| formula | symmetry | functional | axial strain ε_a (%) at a volume strain of 1% | percent change in lattice parameter c per 1% change in volume |
|---|---|---|---|---|
| ordered W0.5Mo0.5O3 | R3m | r²SCAN | 0.32 | 0.37 |